Calculated properties

[DFT (r2SCAN)] TiO in Pm-3m: total magnetic moment per formula unit = 0.4 μB
[PBE+U] sodium barium vanadium oxide (NaBaV2O6) in P4/mmm (remark: another spin order may be lower): net magnetic moment = 1.0 μB per formula unit
[r2SCAN+rVV10] 3R-CaSi2 in R-3m: magnetic moment = 0.00 μB/formula unit
[DFT (r2SCAN)] chromium indium silicide (Cr2InSi) in Amm2 (remark: the magnetic order is undecided): magnetic moment per formula unit = 1.85 μB
[r2SCAN+U] Zn2VO(PO4)2 in I4cm: magnetic moment = 0.00 μB per formula unit
[hybrid DFT (HSE06)] La4MgMo2O12 in P-1: total spin moment = 0.00 μB/formula unit
[DFT (r2SCAN)] cesium chloride (CsCl2) in I4/mmm: total spin moment per formula unit = 0.00 μB
[r2SCAN+rVV10] CaBr2·H2O in Imm2: total spin moment = 0.00 μB per formula unit
[DFT (r2SCAN)] magnesium chloride (MgCl6) in P-1: magnetic moment = 0.00 μB/formula unit
[r2SCAN+rVV10] bismuth indium telluride (BiIn3Te4) in I4/mmm: total spin moment = 0.00 μB per formula unit
[DFT (r2SCAN)] magnesium manganese scandium nitride (Mg3MnScN4) in Cm: total magnetic moment = 0.00 μB/formula unit
[r2SCAN+rVV10] C2N2 in Pa-3: total spin moment = 0.00 μB per formula unit
[r2SCAN+U] FeMoO(PO4) in Imma: magnetic moment = 0.00 μB/formula unit
[DFT (r2SCAN)] strontium bromide (Sr2Br3) in P63mc: net moment per formula unit = 0.00 μB
[DFT (r2SCAN)] lead niobium sulfide (PbNbS2) in P63/mmc: net moment per formula unit = 0.00 μB
[WC] FeCoNi3 in Cmcm: net moment = 6.15 μB/formula unit
[DFT (r2SCAN)] Ca2LuNi9 intermetallic in R-3m: magnetic moment = 2.62 μB/formula unit
[r2SCAN+rVV10] potassium barium chromium telluride (KBa2CrTe5) in Cmcm (remark: the magnetic order is undecided): total spin moment = 2.87 μB per formula unit
[DFT (r2SCAN)] Y2Re2Al in Cmce: magnetic moment = 0.00 μB/formula unit
[DFT (r2SCAN)] lanthanum nickel iodide (La2Ni2I) in P-6m2: net magnetisation = 0.00 μB per formula unit
[PBE+D3] HCl in P63/m: magnetic moment = 0.00 μB per formula unit
[DFT (r2SCAN)] AlGe2N3 in Pnma: net magnetic moment per f.u. = 0.00 Bohr magnetons
[vdW-DF-C09] CoNi3Au3In3 intermetallic in P3m1 (remark: another spin order may be lower): magnetic moment = 0.74 μB per formula unit
[hybrid DFT (HSE06)] rhombohedral LaFeO3: total magnetic moment = 0.00 μB/formula unit